Simulation summary

According to DFT (r2SCAN), MnCo5Ga2 (I4/mmm) has an electrons per atom (filled shells, Mn 3d) of 5.7, a band centre from the Fermi level (filled shells, Mn 3d) of -2.36 eV, an electrons per atom (filled shells, Co 3d) of 7.8, a band centre from the Fermi level (filled shells, Co 3d) of -2.44 eV, an electrons per atom (filled shells, Ga 4s) of 1.1 and a band centre from the Fermi level (filled shells, Ga 4s) of -7.65 eV.
According to r²SCAN+rVV10, CaBi2O(BO3)2 (Pnma) has an electrons per atom (filled shells, O 2p) of 5.0 and a band centre from the valence band top (filled shells, O 2p) of -2.67 eV.